Computed values

HfTiTa$_2$Ge$_2$ [I4mm]
functional: PBEsol+DMFT
Sommerfeld coefficient γ: 6.780 mJ/(mol K²)

TiWCrCo$_5$ [Amm2]
functional: PBEsol+DMFT
Sommerfeld coefficient γ: 40.424 mJ/(mol K²)

Co$_4$Pt$_3$ [I4/mmm]
functional: PBEsol+DMFT
Sommerfeld coefficient γ: 173.32 mJ/(mol K²)

HfRuNiSi$_2$ [I$\bar{4}$m2]
functional: PBEsol+DMFT
Sommerfeld coefficient γ: 5.610 mJ/(mol K²)

MoSn3Se8, sheet
functional: PBEsol+DMFT
remark: not the ground state
Sommerfeld coefficient γ: 55.99 mJ/(mol K²)

CoMn$_8$ [I4/mmm], same cell size and shape as CoNi$_8$
functional: PBEsol+DMFT
Sommerfeld coefficient γ: 65.223 mJ/(mol K²)

Pd$_2$NiGa [P4/mmm]
functional: PBEsol+DMFT
remark: doubtful: differences from other cells or methods may come from unequal k-meshes, smearings or other settings
Sommerfeld coefficient γ: 44.04 mJ/(mol K²)

Ta3TiW4 [Cmmm]
functional: PBEsol+DMFT
Sommerfeld coefficient γ: 19.120 mJ/(mol K²)

Ti$_5$Te [Cmmm], (100) slab, 4.0 Å thick film
functional: PBEsol+DMFT
Sommerfeld coefficient γ: 23.568 mJ/(mol K²)

Sc$_3$RhGaAl$_2$Ge$_2$ [Amm2]
functional: PBEsol+DMFT
Sommerfeld coefficient γ: 7.173 mJ/(mol K²)

SmYCo [Immm]
functional: PBEsol+DMFT
Sommerfeld coefficient γ: 10.047 mJ/(mol K²)

Sc2RuZn2 [I4/mmm]
functional: PBEsol+DMFT
Sommerfeld coefficient γ: 3.535 mJ/(mol K²)

A15 V3Au [Pm-3n]
functional: PBEsol+DMFT
Sommerfeld coefficient γ: 37.968 mJ/(mol K²)

MoSi2-type TaNi$_2$
functional: PBEsol+DMFT
Sommerfeld coefficient γ: 3.375 mJ/(mol K²)

LaRhP [I4$_1$md]
functional: PBEsol+DMFT
Sommerfeld coefficient γ: 3.900 mJ/(mol K²)

RuIrO$_4$ [I4$_1$md], (110) slab, 11.2 Å thick film
functional: PBEsol+DMFT
Sommerfeld coefficient γ: 12.654 mJ/(mol K²)